DFT results

[HSE06] LuB12 (space group Fm-3m): unit cell volume = 410.2 Å³, number of atoms in the cell = 52
[r2SCAN] Fe3Al2Si4 (space group Cmcm): unit cell volume (36 atoms) = 438.5 Å³
[r2SCAN] AgCu3O2 (space group R-3m): unit cell volume (hexagonal axes, Z = 3) = 254.2 Å³
[r2SCAN+rVV10] La3Te4 (space group I-43d): unit cell volume = 900.2 Å³, number of atoms in the cell = 28